DFT results

Heusler MgNi2Sb, (110)-oriented surface | learned potential, on a structure that it relaxed and DFT didn't | oxygen adatom adsorption energy E_ad predicted by an ML potential on its own relaxed structure -0.85 eV